Simulation summary

When La3BiO4Cl4 in Amm2 is calculated with HSE, the computed energy gap is 5.04 eV.

When In4MgCa2Ba in R-3m, No. 166 is calculated with r²SCAN, the plasma frequency is 2.45 eV, the root-mean-square Fermi velocity is 4.65 ×10⁵ m/s, the ρλ is 41.7 ×10⁻¹⁶ Ω m², the smallest principal plasma frequency is 1.91 eV, the maximum plasma frequency is 2.67 eV and the ρλ product along the best axis is 36.3 ×10⁻¹⁶ Ω m².

When Fe12YB6 in R-3m, No. 166 is calculated with r²SCAN, the net magnetic moment μ is 1.36 μB per atom.

When Cl incorporated on the O sublattice in brannerite-type V2ZnO6 (crystallographic site 4i, (x, y, z) = (0.35, 0, 0.89)) is calculated with r²SCAN with HSE06 band edges, the zero-phonon line energy E_ZPL for capture of a hole by the defect with charge 0 is 2.41 eV, the Franck-Condon shift dFC for capture of a hole by a center of charge 0 is 0.43 eV, the average vibrational quantum for hole capture by a center of charge 0 is 90 meV, the lower limit of the Huang-Rhys parameter for hole capture at q = 0 is 4.8, the classical barrier ΔEb for non-radiative hole capture in the 0 charge state is 2.28 eV and the luminescence peak if a centre of charge 0 captures a hole radiatively is 1.98 eV.

When Sn2CaSr in P4/mmm, No. 123 is calculated with r²SCAN, the density of states at the Fermi level is 0.28 per eV per atom.

When AlBrI2 in P-1, No. 2 is calculated with rVV10 (remark: without LO-TO splitting), the top zone-centre optical mode is 408 cm^-1.

We ran r²SCAN on Ir3YSi2 in Imma, No. 74 and found that its electric field gradient (EFG) Vzz at yttrium nuclei is 3.25 ×10²¹ V/m², its (Vxx − Vyy)/Vzz at the Y site is 0.89, its electric field gradient (EFG) Vzz at silicon nuclei is -3.24 ×10²¹ V/m² and its (Vxx − Vyy)/Vzz at the Si site is 0.71.

When Nb3N4 in Fd-3m is calculated with r²SCAN, the formation enthalpy is -1.06 eV per atom.

We ran PET-MAD-S 1.6+D3(BJ) (machine-learned potential) on LuScCs2S4 in P-3m1, No. 164 and found that its lowest optical phonon frequency at Γ (imaginary shown as negative) is 41.35 cm^-1.

When Sr4ZnCdPb4O2S12 in P-4 is calculated with MACE-MPA-0 (machine-learned potential), the arithmetic mean of the Voigt and Reuss shear moduli is 14.95 GPa, the isotropic Young's modulus in the Voigt–Reuss–Hill (VRH) scheme is 39.23 GPa, the elastic stiffness c11 is 51.90 GPa, the elastic stiffness c12 is 26.41 GPa, the elastic stiffness c13 is 22.97 GPa and the elastic stiffness c33 is 66.04 GPa.

We ran r²SCAN on CuVSb in P4/nmm, No. 129 and found that its occupation n_3d per V atom is 4.0, its barycentre of the filled part of the V 3d band referenced to the Fermi energy is -1.82 eV, its occupation n_3d per Cu atom is 9.7, its barycentre of the filled part of the Cu 3d band referenced to the Fermi energy is -3.32 eV, its occupation n_5s per Sb atom is 1.7 and its barycentre of the filled part of the Sb 5s band referenced to the Fermi energy is -9.69 eV.

When BaP in P-6m2 is calculated with GGA-PBEsol, the cell volume per atom is 32.2 Å³ per atom.

We ran r²SCAN+rVV10 shifted to the HSE06 gap on PtRb2Cl4F2 in I4/mmm, No. 139 and found that its photon energy hν at the 1 per micron onset of direct absorption is 4.03 eV, its computed optical absorption onset relative to Eg is 0.80 eV, its photon energy hν at the 10 per micron onset of direct absorption is 4.40 eV, its direct optical absorption coefficient α at λ = 589 nm is 0.00 per μm and its ideal solar conversion efficiency of a 0.5 micron thick PV cell without phonon-assisted absorption is 0.5 %.

We ran mBEEF on CuIr2LiO6 in R3, No. 146 and found that its cell volume per atom is 10.0 Å³ per atom.

We ran r²SCAN on CeTl2F6 in Immm, No. 71 and found that its occupation n_4f per Ce atom is 0.8, its centroid of the occupied Ce 4f PDOS (E_VBM = 0) is -2.28 eV, its occupation n_2p per F atom is 5.5 and its centroid of the occupied F 2p PDOS (E_VBM = 0) is -2.72 eV.

We ran r²SCAN on Cu13Pd3 in P4/mmm, No. 123 and found that its formation enthalpy is -0.07 eV per atom.

We ran HSE on n-type carriers in Bi2O9S2 in P-1, No. 2 and found that its peak thermoelectric power factor per relaxation time at 300 K is 3.8 ×10¹⁰ W/(m K² s), its peak thermoelectric power factor per relaxation time at 600 K is 5.0 ×10¹⁰ W/(m K² s) and its peak thermoelectric power factor per relaxation time at 900 K is 5.6 ×10¹⁰ W/(m K² s).

When amorphous 74SnO2·10.5Ga2O3·15.5ZnO is calculated with r²SCAN+rVV10 (remark: a learned potential made the glass; this method failed its lab check; its conductivities tend to be low), the Allen-Feldman thermal conductivity at 600 K is 0.967 W/m-K.

We ran r²SCAN on ErIrSn in P-62m and found that its unscreened Drude plasma energy is 3.63 eV, its minimum unscreened ħω_p over polarizations is 2.94 eV, its ħω of the lowest plasmon is 16.23 eV, its total solar absorptance of an opaque surface is 50 %, its fraction of daylight transmitted by a 10-nm-thick film is 31 % and its hyperbolic spectral bandwidth Δ(ħω) is 0.00 eV.

We ran r²SCAN on RhRuY2 in Fm-3m, No. 225 and found that its Y 4d partial density of states at the Fermi level per eV per Y atom is 0.32, its Ru 4d partial density of states at the Fermi level per eV per Ru atom is 0.52 and its Rh 4d partial density of states at the Fermi level per eV per Rh atom is 0.31.

We ran SCAN on InRuMn2N in P4/mmm, No. 123 and found that its net magnetic moment μ is 1.32 μB per atom.

When C7H7CoNO6 in C2/c, No. 15 is calculated with HSE, the computed band gap energy Eg of the free-standing monolayer is 4.38 eV.

We ran r²SCAN on InIr4Sc3 in R-3m, No. 166 and found that its cell volume per atom is 16.5 Å³ per atom.

We ran r²SCAN with spin–orbit coupling on holes in HgSbAs in R3m, No. 160 (remark: The undoped crystal's own electrons and holes change the coefficient by 10 μV/K or more up to 10²¹ per cm³ at 300 K, up to 10²¹ at 600 K and up to 10²¹ at 900 K, and the second set's often at heavier doping and lower temperature too. Those values, of which some even have their sign reversed, hang on the overlap, and on giving electrons and holes the same relaxation time. r2SCAN can close a real gap. HSE06 gives these bands no gap) and found that its S at carrier concentration 1e+18 cm⁻³ and T = 600 K is -36 μV K⁻¹, its S at carrier concentration 1e+19 cm⁻³ and T = 600 K is -35 μV K⁻¹, its S at carrier concentration 1e+20 cm⁻³ and T = 600 K is -34 μV K⁻¹ and its S at carrier concentration 1e+21 cm⁻³ and T = 600 K is -4 μV K⁻¹.

When Ga3AgIr4 in P4/mmm, No. 123 is calculated with r²SCAN, the computed energy gap is 0.00 eV.

When n-type carriers in AlB2-type ZrB2 is calculated with HSE06 with spin–orbit coupling, the S at carrier concentration 1e+18 cm⁻³ and T = 600 K is -20 μV K⁻¹, the S at carrier concentration 1e+19 cm⁻³ and T = 600 K is -20 μV K⁻¹, the S at carrier concentration 1e+20 cm⁻³ and T = 600 K is -20 μV K⁻¹ and the S at carrier concentration 1e+21 cm⁻³ and T = 600 K is -17 μV K⁻¹.

We ran r²SCAN on LiTlCaF6 in P42nm and found that its formation enthalpy is -2.97 eV per atom.

We ran r²SCAN+rVV10 on Fe2BaSe3(100) in Pm, No. 6 (outermost layer Se, subsurface Ba, Se and 2 Fe, from the bulk band edges) and found that its E_vac − E_CBM is 3.93 eV.

When AlGa2Y in P4/mmm, No. 123 is calculated with r²SCAN, the plasma frequency is 6.47 eV, the root-mean-square Fermi velocity is 8.79 ×10⁵ m/s, the ρλ is 11.3 ×10⁻¹⁶ Ω m², the smallest principal plasma frequency is 6.34 eV, the maximum plasma frequency is 6.74 eV and the ρλ product along the best axis is 11.0 ×10⁻¹⁶ Ω m².

When Au2Sr4N in I4/mmm, No. 139 is calculated with r²SCAN, the ε′(633 nm) is -0.12 and the imaginary permittivity ε″ at 633 nm is 5.8.

We ran r²SCAN on SnMgCs2 in Cmcm, No. 63 and found that its hole effective mass along a is 1.5 m₀, its hole effective mass along [001] is 2.8 m₀ and its b-axis hole mass mh,b is 3.3 m₀.

We ran r²SCAN+U and HSE06 on tetragonal WNiSr2O6 and found that its high-frequency dielectric constant ε∞ is 4.35, its lattice contribution to the permittivity ε_latt is 14.8, its optical index n is 2.09, its double refraction is 0.004, its below-gap reflectance is 0.124 and its electronic polarizability is 15.5 Å³ per formula unit.